Simulation summary

Sr₃UO₆ (space group R3); DFT-r2SCAN; magnetic moment 0.00 μB/atom
CoPtB (space group Fmmm); WC; magnetic moment 0.35 μB/atom
Ni₉Al₂O₁₂ (space group C2/m), double counting: following, kelvin: 600; PBEsol+DMFT at 600 K, paramagnetic; gap of the paramagnet by DMFT 4.7 eV; paramagnet's largest lasting local moment along one axis by DMFT 1.9 μB; largest instantaneous local moment along one axis by DMFT 1.91 μB
Cs2Mg2FeTe4 (space group Ibam); DFT-PBE; volume 37.6 Å³/atom